Simulation summary

PBEsol on HSE06 bands with spin–orbit coupling run on ordered Sc0.75In0.25N (No. 123), +1.5% uniaxial deformation along [001] (remark: doubtful) finished: electron mobility at 300 K (along the stress) = 0.079 cm²/(V s), hole mobility at 300 K (along the stress) = 15.26 cm²/(V s)